DFT results

Compound & Symmetry & System & Functional & Remark & Result \\
\hline
orthorhombic BaCu2Se2 & - & Ni(Cu) center, multiplicity 4, Wyckoff letter c, fractional position 0.08, 0.25, 0.46 & DD-RSH-CAM & - & (+/0) donor level above the valence band 0.89 eV; (+/0) donor level below the conduction band 1.21 eV \\
dmitryivanovite (calcium monoaluminate) & - & Al(i) center & HSE06 hybrid DFT & - & (3+/+) transition level above the valence band 4.62 eV; (3+/+) transition level below the conduction band 1.64 eV \\
Cd3ZnO4 & Pmn21, no. 31 & In(Cd) center, site 4b, x/a = 0.25, y/b = 0.33, z/c = 0.5 & DD-RSH-CAM & further charges may be stable & (+/0) donor level above the valence band 1.90 eV; (+/0) donor level below the conduction band 0.01 eV \\
Te4O9 & R-3, no. 148 & S(O) center, Wyckoff site 18f, x = 0.03, y = 0.18, z = 0.9 & r2SCAN+rVV10 with HSE06 band edges & further charges may be stable & (4+/0) transition level above the valence band 1.31 eV; (4+/0) transition level below the conduction band 2.26 eV \\
Mg6GeO8 & Fm-3m, no. 225 & O(i) center & r2SCAN with HSE06 band edges & - & (-/2-) double acceptor level above the valence band 5.51 eV \\
CaSnF6 & R-3, no. 148 & Sb(Sn) center & HSE06 hybrid DFT & - & (+/0) donor level above the valence band 5.72 eV; (+/0) donor level below the conduction band 2.43 eV; (0/-) acceptor level above the valence band 6.01 eV; (0/-) acceptor level below the conduction band 2.14 eV \\
monoclinic Dy2O3 & C2/m & Nd on Dy's site, site 4i at 0.14 0 0.49 & r2SCAN with HSE06 band edges & further charges may be stable; 4f levels left out & (+/0) donor level above the valence band 0.66 eV; (+/0) donor level below the conduction band 4.90 eV \\
HfZrO4 & Pc & F on O's site next to a vacancy of Zr, an ordered alloy & r2SCAN meta-GGA & F_O–v_Zr(+1) can rearrange into a lower defect; the host may rearrange around F_O–v_Zr(+1); the host may rearrange around F_O–v_Zr(0); F_O–v_Zr can rearrange into a lower defect & (+/0) donor level above the valence band 0.29 eV \\
BaGaF5 & P212121, no. 19 & Zn(Ga) center & r2SCAN with HSE06 band edges & further charges may be stable; Its formation energy is below zero at every Fermi level, so either the crystal takes up this defect in bulk, or a competing phase that would limit it isn't listed & (0/-) acceptor level above the valence band 3.62 eV; (0/-) acceptor level below the conduction band 4.92 eV \\
Cu2Ga2TeS3 & C2 & Cu vacancy & DD-RSH-CAM & - & (0/-) acceptor level above the valence band 0.05 eV; (0/-) acceptor level below the conduction band 2.18 eV \\
Cs2CdSn3Se8 & P212121, no. 19 & V(Cs) center, Wyckoff position 4a (0.25, 0.88, 0.05) & DD-RSH-CAM & further charges may be stable & (0/-) acceptor level above the valence band 0.49 eV; (0/-) acceptor level below the conduction band 2.12 eV \\
B1 barium monoxide & - & K(Ba) center & DD-RSH-CAM & further charges may be stable & (0/-) acceptor level above the valence band 1.26 eV; (0/-) acceptor level below the conduction band 3.32 eV \\
LaAgOTe & P4/nmm, no. 129 & F(Te) center & r2SCAN with HSE06 band edges & further charges may be stable & (+/0) donor level above the valence band 0.83 eV; (+/0) donor level below the conduction band 1.57 eV; (0/-) acceptor level above the valence band 0.85 eV; (0/-) acceptor level below the conduction band 1.55 eV; (-/3-) transition level above the valence band 1.98 eV; (-/3-) transition level below the conduction band 0.41 eV \\
Li5AlO4 (pentalithium aluminate) & Pbca, no. 61 & C(O) center, multiplicity 8, Wyckoff letter c, fractional position 0.01, 0.51, 0.75 & r2SCAN with HSE06 band edges & further charges may be stable & (2+/+) double donor level above the valence band 1.95 eV; (2+/+) double donor level below the conduction band 4.68 eV; (+/0) donor level above the valence band 2.22 eV; (+/0) donor level below the conduction band 4.41 eV; (0/-) acceptor level above the valence band 4.39 eV; (0/-) acceptor level below the conduction band 2.23 eV \\
a-Ga40O60 & - & K(i) center, average over sites & HSE06 hybrid DFT & this method failed its lab check; a learned potential made the glass; only 2 of 6 sites gave a value & (+/0) donor level above the valence band 4.16 eV; (+/0) donor level below the conduction band -0.48 eV \\
InF3 (indium(III) fluoride) & R-3c, no. 167 & V(F) center & HSE06 hybrid DFT & - & (+/-) transition level above the valence band 5.45 eV; (+/-) transition level below the conduction band 1.01 eV \\